Computed values

| Crystal | Space group | System | Functional | Remark | Result |
|---|---|---|---|---|---|
| Sr2ScGaS5 | Cmc21 | Si on Ga's site | DFT-HSE06 | - | transition level above valence band (+1/0) 2.46 eV; transition level below conduction band (+1/0) 0.47 eV |
| tetragonal LiNaKPS<sub>4</sub> | I-4 | - | DFT-r2SCAN | - | electron density of states mass 0.85 m_e; effective density of conduction states at 300 K 2e+19 per cm³; distance to the next conduction band 1.59 eV; hole mass 2.3 m_e; hole density of states mass 4.0 m_e; effective density of valence states at 300 K 2e+20 per cm³ |
| tetragonal SnGeVO<sub>6</sub> | P4<sub>2</sub>nm | - | r²SCAN+U | - | net moment 0.00 μB/atom |
| V3Mo2Ru | P4/mmm | - | DFT-r2SCAN | - | permittivity at 633 nm (ε1) 0.29; permittivity at 633 nm (ε2) 37 |
| I4/mmm Pt2Si(112) on Cmc21 BaMgF4(010) | - | - | r²SCAN+rVV10 | - | shortest distance across 1.96 Å; interface dipole 1.35 eV |
| trigonal MgBaO<sub>2</sub> | P3<sub>1</sub>21 | - | DFT-HSE06 | - | calculated least direct gap 4.82 eV |
| orthorhombic Ga<sub>3</sub>Au<sub>2</sub>La<sub>3</sub> | Cmcm | - | DFT-r2SCAN | - | nearest neighbours (Ga–Ga) 2.52 Å; nearest neighbours (Au–Ga) 2.66 Å; nearest neighbours (La–Ga) 3.19 Å; nearest neighbours (La–Au) 3.23 Å |
| PbAu2GeO4 | I222 | - | DFT-HSE06 | - | calculated smallest direct gap 2.529 eV |
| HfTaFe4 | F-43m | - | DFT-r2SCAN | - | permittivity at 633 nm (ε1) 1.8; permittivity at 633 nm (ε2) 36 |
| trigonal ThGa<sub>2</sub>BeN<sub>4</sub> | P3<sub>1</sub>21 | - | DFT-r2SCAN | - | density 7.70 g/cm³; energy above competing phases 225 meV/atom; cohesive energy 5.21 eV/atom |
| Zr3W2 | I4/mmm | +1.6% uniaxial strain along [001] | DFT-r2SCAN | - | mean transverse strain -0.514 % |
| BaSnGe3O9 | P-6c2 | holes | r²SCAN + spin-orbit coupling | - | Seebeck coefficient at 900 K (doping 1e+18 per cm³) 808 μV/K; Seebeck coefficient at 900 K (doping 1e+19 per cm³) 609 μV/K; Seebeck coefficient at 900 K (doping 1e+20 per cm³) 411 μV/K; Seebeck coefficient at 900 K (doping 1e+21 per cm³) 211 μV/K |
| tetragonal GaPt<sub>9</sub>Mg<sub>2</sub> | P4/mmm | - | DFT-r2SCAN | - | interband ε2 (0.5 eV) 59; interband ε2 (0.75 eV) 52; interband ε2 (1 eV) 35; interband ε2 (1.25 eV) 31; interband ε2 (1.5 eV) 30; interband ε2 (2 eV) 27 |
| orthorhombic InZnYSe<sub>3</sub> | Cmcm | - | r²SCAN and r²SCAN+rVV10 | - | electronic permittivity 7.86; ionic permittivity 27.2; refractive index 2.80; birefringence 0.102; reflectance below the gap 0.225; electronic polarisability 26.1 Å³ per formula unit |
| RbNa2BS3 | Pmmn | - | r²SCAN+rVV10 shifted to the HSE06 gap | - | refractive index at long wavelengths 1.87; electronic permittivity 3.50; refractive index at 589 nm 1.93; birefringence at long wavelengths 0.202; birefringence at 589 nm 0.237; Abbe number 21 |
| rhombohedral CuBaSi<sub>2</sub> | R-3m | - | PET-OMAD-S (machine-learned potential) | without LO-TO splitting | top optical phonon 280 cm-1 |
| tetragonal AgLaOTe | P4/nmm | Mg<sub>La</sub> defect | DFT-HSE06 | - | transition level above valence band (0/-1) 0.03 eV; transition level below conduction band (0/-1) 2.37 eV |
| Ge2S | Cmcm | - | optB86b-vdW | - | energy of formation -0.11 eV/atom |
| monoclinic TiHfCSi | Pm | - | SevenNet-l3i5 (machine-learned potential) | - | volume 14.0 Å³/atom |
| BaCaPBr | R-3m | - | DFT-PBEsol | - | elastic constant C33 22.50 GPa; elastic constant C44 22.55 GPa; Poisson's ratio (Hill average) 0.303; longitudinal speed of sound in a polycrystal 3.435 km/s; transverse speed of sound in a polycrystal 1.826 km/s; elastic Debye temperature 190.3 K |
| CaTiF5 | C2/c | - | r²SCAN+U | - | mean electron mass 7.70 m_e |
| MoMn4Ga | F-43m | - | DFT-r2SCAN | - | absorption of a small sphere in water (400 to 700 nm) 10 μm²/μm³; absorption of a small sphere in water (700 to 1350 nm) 3.0 μm²/μm³ |
| rhombohedral Cd<sub>2</sub>YPO<sub>6</sub> | R-3 | - | DFT-PBEsol | - | lowest optical phonon at the zone centre (negative if imaginary) 63.38 cm⁻¹; mean electronic relative permittivity 4.770; long-wavelength refractive index (mean over directions) 2.184; birefringence (extraordinary less ordinary index) -0.062 |
| tetragonal Ir<sub>4</sub>Fe<sub>5</sub> | I4/mmm | - | DFT-r2SCAN | - | electrons per atom (filled shells, Fe 3d) 6.6; band centre from the Fermi level (filled shells, Fe 3d) -3.28 eV; electrons per atom (filled shells, Ir 5d) 8.0; band centre from the Fermi level (filled shells, Ir 5d) -3.62 eV |
| monoclinic SnBa<sub>5</sub>Te<sub>6</sub> | C2/m | Te<sub>Sn</sub> defect | r²SCAN+rVV10 with HSE06 band edges | further charges may be stable | unpaired electrons (charge +2) 0.00; unpaired electrons (charge 0) 0.00; unpaired electrons (charge -1) 1; unpaired electrons (charge -2) 0.00 |
| tetragonal RhFe<sub>2</sub>O<sub>6</sub> | P4<sub>2</sub>/mnm | - | r²SCAN+U | - | bulk modulus 202 GPa |
| monoclinic BeCeLaN<sub>3</sub> | P2<sub>1</sub>/m | - | DFT-r2SCAN | - | field gradient Vzz (La) -10.5 ×10²¹ V/m²; field gradient's asymmetry (La) 0.21; quadrupole coupling size (La) 52.4 MHz; highest NQR line (La) 11.2 MHz; field gradient Vzz (Ce) -23.6 ×10²¹ V/m²; field gradient's asymmetry (Ce) 0.63 |
| orthorhombic Pd<sub>5</sub>Ni<sub>5</sub>Ta<sub>2</sub> | Pmmm | ε = -3% along [010], all other strain components zero | DFT-r2SCAN | - | mean distance to the nearest neighbour 2.608 Å; shortest distance from Ta to its first shell of neighbours 2.558 Å; longest distance from Ta to its first shell of neighbours 2.674 Å |
| cubic Pd<sub>3</sub>SrS<sub>4</sub> | Pm-3n | - | DFT-r2SCAN | - | permittivity at 633 nm (ε1) 3.7; permittivity at 633 nm (ε2) 14 |
| orthorhombic AlIn<sub>2</sub>As<sub>3</sub> (110) surface | C222<sub>1</sub> | d<sub>slab</sub> = 5.6 Å | DFT-PBEsol | doubtful: the cells may differ in a second way, such as a distortion that only some of them made, so their differences needn't come from the stated change | surface electron affinity 3.87 eV |
| Pd4AuSe | C2/c | - | DFT-r2SCAN | - | absorption of a small sphere in water (400 to 700 nm) 18 μm²/μm³; absorption of a small sphere in water (700 to 1350 nm) 4.6 μm²/μm³ |
| monoclinic Zr<sub>2</sub>MgS<sub>4</sub> | P2/m | - | DFT-r2SCAN | - | wavelength (dip in reflectance) 630 nm; reflectance (dip in reflectance) 9 % |